The point defect Clᵢ in cubic magnesium telluride in F4̄3m, no. 216 was studied in r²SCAN+rVV10, against HSE06's band edges, where its defect donor level below the conduction band edge equals 2.48 eV, its acceptor ionization energy ΔEA from the valence band edge equals 0.92 eV and its energy separation between the deepest defect level and the nearest band edge equals 0.92 eV.